Ag3 O24 Ru2 S6 Sb1 (C2, #5) | r²SCAN+U | cell volume V: 955.4 Å³ | number of atoms in the cell: 72
Ba5 Tl3 (P6₃/mcm, #193) | DFT (r2SCAN) | cell volume V: 738.4 Å³ | number of formula units Z: 2
CsTaB2O6 (Cm) | DFT (r2SCAN) | cell volume V: 292.8 Å³ | number of formula units Z: 2
V3O7 (P21/m) | r²SCAN+U | cell volume V (20 atoms): 305.4 Å³
C2 Hf1 Si1 (P6₃mc, #186) | r²SCAN+rVV10 | cell volume V: 104.1 Å³ | number of formula units Z: 2
As4 Be1 Ca1 Si2 (I4̄, #82) | DFT (r2SCAN) | cell volume V: 366.0 Å³ | number of atoms in the cell: 16
Fe3 Ga2 Nb1 (C2/m, #12) | DFT (r2SCAN) | cell volume V (24 atoms): 321.1 Å³
Ge1 Si1 Ti1 (C2/m, #12) | DFT-PBEsol | cell volume V (24 atoms): 355.3 Å³ | volume per atom: 14.81 Å³
Au1 Bi2 Pd1 Sn6 (C2, #5) | DFT-PBEsol | cell volume V (20 atoms): 505.0 Å³
Ga1 Zr7 (C2/c, #15) | DFT (r2SCAN) | cell volume V: 708.8 Å³ | number of atoms in the cell: 32
Mg2Hg (I41/amd) | DFT (r2SCAN) | cell volume V (Z = 8): 497.8 Å³ | volume per atom: 20.74 Å³
CdZn3Te4 (P-43m) | r²SCAN+rVV10 | cell volume V: 237.4 Å³ | number of formula units Z: 1
Bi2GeTe4 (I-4m2) | DFT-PBEsol | cell volume V: 453.3 Å³ | number of atoms in the cell: 14
C2 Y1 Zr1 (P4/mmm, #123) | DFT-PBEsol | cell volume V: 56.26 Å³ | number of formula units Z: 1
Br3 Cl2 Ge1 I1 Rb2 (P1, #1) | DFT-PBEsol | cell volume V (18 atoms): 567.8 Å³
thortveitite-type scandium disilicate | DFT-PBEsol | cell volume V: 253.0 Å³ | number of atoms in the cell: 22 | volume per atom: 11.50 Å³
potassium bismuth sulfide (P3̄m1, #164) | DFT (LDA) | cell volume V: 103.1 Å³ | number of formula units Z: 1
As1 Ge1 Hg1 P1 (I2₁2₁2₁, #24) | DFT (LDA) | cell volume V: 373.3 Å³ | number of atoms in the cell: 16
ordered Sr₀.₂Ca₀.₈O (R3̄m, #166) | DFT (r2SCAN) | cell volume V (hexagonal axes, 30 atoms): 432.9 Å³
Ga1 Mg1 Sc1 (P6̄2m, #189) | r²SCAN+D3(BJ)-ATM | cell volume V: 176.4 Å³ | number of formula units Z: 3 | volume per atom: 19.60 Å³
Mo1 Sc1 Si1 (P6̄2m, #189) | DFT (r2SCAN) | cell volume V (9 atoms): 151.4 Å³ | volume per atom: 16.82 Å³
Al1 Ta1 (Pm3̄m, #221) | r²SCAN+rVV10 | cell volume V: 32.88 Å³ | number of formula units Z: 1
Al2 In4 P3 Sb3 (R3, #146) | DFT (r2SCAN) | cell volume V (hexagonal axes): 1015 Å³ | number of atoms in the cell: 36
Al1 Cr1 V2 (P4₂/mmc, #131) | DFT (r2SCAN) | cell volume V (Z = 2): 104.0 Å³ | volume per atom: 13.00 Å³